Crystal & Space group & Case & Method & Vacuum work function [eV] \\
\hline
TiHfN (110) & Cmmm & terminated by Hf over N & DFT (r2SCAN) & 3.97 \\
Ni$_8$N (110) & Fm$\bar{3}$m & terminated by Ni$_4$N over 4 Ni & DFT (r2SCAN) & 4.48 \\
CuPd$_6$Fe$_2$ (100) & Fmmm & - & DFT (r2SCAN) & 4.75 \\
Hf2ZrPb & Cmcm & (010) surface & DFT (r2SCAN) & 3.65 \\
NiPdCo$_4$ (110) & Amm2 & 5.4 Å thick film & hybrid DFT (HSE06) & 4.29 \\
Sn$_2$In$_2$AuSb (11$\bar{2}$0) & R$\bar{3}$m & 8.1 Å thick film & DFT (r2SCAN) & 4.38 \\
HfPt$_2$Si (112) & Cmcm & terminated by PtSi over PtHf & DFT (r2SCAN) & 4.68 \\
Ga$_3$PdRu$_2$ (110) & Cmmm & terminated by Ga over Ru, Ga and Ru & DFT (r2SCAN) & 4.46 \\
Fe$_3$Tb$_4$B$_6$ (110) & C2/m & terminated by Tb over 2 B and Fe & DFT (r2SCAN) & 2.97 \\
CuGePS (0001) & R3m & terminated by Cu over S & DFT (r2SCAN) & 3.64 \\
Cr$_2$GeS$_4$ (110) & Fd$\bar{3}$m & terminated by S over Cr & DFT (r2SCAN) & 5.10 \\
Al$_2$Zr$_3$O (520) & P4$_1$32 & - & DFT (r2SCAN) & 3.58 \\
PdSrSi (111) & P2$_1$3 & terminated by Si over 3 Pd & DFT (r2SCAN) & 3.80 \\
Ti2Nb2N3 & Pmma & (001) surface & DFT (r2SCAN) & 2.98 \\
SnAg$_3$ (010) & Imm2 & terminated by Ag over Ag & DFT (r2SCAN) & 4.50 \\
Sn$_6$Fe$_4$Mg (100) & I$\bar{4}$2m & 9.8 Å thick film & r2SCAN+rVV10 & 4.36 \\
KTiTe2 & R-3m & (10-14) surface & DFT (r2SCAN) & 3.68 \\
Pt$_2$Rh$_5$ (31$\bar{1}$) & C2/m & - & DFT (r2SCAN) & 5.31 \\
Nb$_3$HfC$_4$ (201) & Cmmm & - & DFT (r2SCAN) & 3.47 \\
Ba2PdO2N & Immm & (001) surface & DFT (r2SCAN) & 1.89 \\
FeSi-type AlPd (111) & - & terminated by half a layer of Al over 3 Pd & DFT (r2SCAN) & 4.64 \\
In$_5$YCa$_4$ (001) & P4/mmm & terminated by In over Ca, In and Y & DFT (r2SCAN) & 4.17 \\
Fe$_2$LaSi$_2$ (103) & I4/mmm & terminated by Fe over Si & DFT (r2SCAN) & 3.65 \\
AuTiZr$_2$ (110) & P4/mmm & 4.4 Å thick film & DFT-PBEsol & 3.91 \\
Pd2Ni & - & (001) film, about 12 Å thick ({110} on the underlying cubic axes) & DFT-PBEsol & 4.74 \\
Pd$_2$PrSi$_2$ (102) & I4/mmm & - & DFT (r2SCAN) & 3.57 \\
BeMn$_3$Nb$_2$ (02$\bar{2}$1) & R$\bar{3}$m & nonmagnetic calculation & DFT-PBEsol & 4.54 \\
CsCuSe2 & Pmmm & (001) surface & DFT (r2SCAN) & 2.86 \\
AuCu2SiS4 & I-42m & (100) surface, 5.4 Å film & DFT (r2SCAN) & 6.18 \\
AlHo$_3$C$_3$ (102) & Pmma & - & r2SCAN+rVV10 & 2.86 \\
Fe$_2$Si (10$\bar{1}$0) & P$\bar{3}$m1 & terminated by FeSi over 2 Fe & DFT (r2SCAN) & 4.54 \\
Sn$_4$Se$_3$S$_2$ (20$\bar{1}$) & C2/m & terminated by Sn over Se & r2SCAN+rVV10 & 4.43 \\